## rock-salt GaTe (space group Fm-3m)
PBEsol results
unit cell volume: 194.7 Å³
number of formula units Z: 4

## NiAlO3 (space group R-3)
SOGGA results
unit cell volume (hexagonal axes, Z = 6): 261.9 Å³